{"formula": "marcasite-type NiSe₂", "sg": "#58", "xc": "r2SCAN+rVV10", "conventional cell volume [Å³]": 110.1, "number of atoms in the cell": 6}
{"formula": "NaBiSe2", "sg": "R-3m", "xc": "r2SCAN+rVV10", "conventional cell volume (hexagonal axes, 12 atoms) [Å³]": 316.6}
{"formula": "RuNb₂O₆", "sg": "#60", "xc": "r2SCAN meta-GGA", "conventional cell volume [Å³]": 405.0, "number of atoms in the cell": 36, "volume per atom [Å³]": 11.25}
{"formula": "Y2ScGaN4", "sg": "Cm", "xc": "DFT (PBE)", "conventional cell volume [Å³]": 207.8, "number of formula units Z": 2}
{"formula": "spinel MgAl₂S₄", "xc": "r2SCAN meta-GGA", "conventional cell volume [Å³]": 1056, "number of formula units Z": 8}
{"formula": "Mg₁₃Hg₄Al₁₂", "sg": "#217", "xc": "r2SCAN meta-GGA", "conventional cell volume [Å³]": 1155, "number of atoms in the cell": 58}
{"formula": "Ge7Se6Te", "sg": "C2/m", "xc": "LAK", "conventional cell volume [Å³]": 729.9, "number of formula units Z": 2}
{"formula": "USbTe", "sg": "#129", "xc": "MACE-MPA-0 (machine-learned potential)", "conventional cell volume (Z = 2) [Å³]": 168.3}
{"formula": "V₂CAs", "sg": "#194", "xc": "DFT (PBE)", "conventional cell volume [Å³]": 95.36, "number of atoms in the cell": 8, "volume per atom [Å³]": 11.92}
{"formula": "ordered Sr₀.₈Ca₀.₂O", "sg": "#87", "xc": "r2SCAN meta-GGA", "conventional cell volume (20 atoms) [Å³]": 330.0}
{"formula": "La4Rh2I", "sg": "R-3m", "xc": "r2SCAN+rVV10", "conventional cell volume (hexagonal axes) [Å³]": 676.2, "number of formula units Z": 3}
{"formula": "O", "sg": "#136", "xc": "r2SCAN+D3(BJ)", "remark": "doubtful", "conventional cell volume [Å³]": 71.83, "number of atoms in the cell": 4}
{"formula": "Rb₂InBiBr₆", "sg": "#146", "xc": "PET-OMat-S (machine-learned potential)", "conventional cell volume (hexagonal axes, Z = 3) [Å³]": 1262}
{"formula": "TaAsP", "sg": "Cm", "xc": "PET-OMAD-S (machine-learned potential)", "conventional cell volume [Å³]": 199.4, "number of atoms in the cell": 12}
{"formula": "YRu2Ge2", "sg": "I4/mmm", "xc": "PET-OMAD-S (machine-learned potential)", "conventional cell volume (10 atoms) [Å³]": 172.8}
{"formula": "CaO₃", "sg": "#41", "xc": "DFT-LDA", "conventional cell volume [Å³]": 184.2, "number of formula units Z": 4}
{"formula": "NaNbO₃", "sg": "#38", "xc": "MACE-MPA-0 (machine-learned potential)", "conventional cell volume (Z = 2) [Å³]": 131.4}
{"formula": "CsBiGeS4", "sg": "P21/c", "xc": "LAK", "conventional cell volume (28 atoms) [Å³]": 867.4}
{"formula": "Ba₂ScAuS₆", "sg": "#225", "xc": "DFT (PBEsol)", "conventional cell volume [Å³]": 924.2, "number of formula units Z": 4}
{"formula": "CsCl-type CsBr", "xc": "r2SCAN meta-GGA", "conventional cell volume (Z = 1) [Å³]": 80.98}
{"formula": "Ta₂N", "sg": "#166", "xc": "PET-OMat-S (machine-learned potential)", "conventional cell volume (hexagonal axes) [Å³]": 121.1, "number of atoms in the cell": 9}
{"formula": "Zn₂Si₅O₁₂", "sg": "#1", "xc": "r2SCAN meta-GGA", "conventional cell volume [Å³]": 255.0, "number of formula units Z": 1, "volume per atom [Å³]": 13.42}
{"formula": "NbCO4", "sg": "Cmmm", "xc": "r2SCAN+D4", "conventional cell volume [Å³]": 365.5, "number of formula units Z": 4}
{"formula": "LaBi2AlO6", "sg": "R3", "xc": "PW91", "conventional cell volume (hexagonal axes) [Å³]": 447.4, "number of formula units Z": 3, "volume per atom [Å³]": 14.91}
{"formula": "Ir₂ZnB₂", "sg": "#139", "xc": "WC", "conventional cell volume (Z = 2) [Å³]": 110.2}
{"formula": "Mg₂NF", "sg": "#141", "xc": "SevenNet-l3i5 (machine-learned potential)", "conventional cell volume [Å³]": 180.9, "number of atoms in the cell": 16}
{"formula": "Cd6SeSTe4", "sg": "P3", "xc": "SevenNet-l3i5 (machine-learned potential)", "conventional cell volume (12 atoms) [Å³]": 402.0}
{"formula": "CaSrTi2O6", "sg": "P4mm", "xc": "DFT (PBEsol)", "conventional cell volume [Å³]": 116.6, "number of atoms in the cell": 10}
{"formula": "Cu₂GeTe₃", "sg": "#9", "xc": "r2SCAN meta-GGA", "conventional cell volume [Å³]": 643.4, "number of formula units Z": 4}
{"formula": "Li₂Zn", "sg": "#191", "xc": "DFT (PBEsol)", "conventional cell volume (3 atoms) [Å³]": 44.21}
{"formula": "TiCoAgAl", "sg": "#119", "xc": "HSE06 hybrid DFT", "conventional cell volume (Z = 2) [Å³]": 114.1}
{"formula": "TaIr2Al5", "sg": "I4/mmm", "xc": "DFT (PBEsol)", "conventional cell volume (16 atoms) [Å³]": 236.1}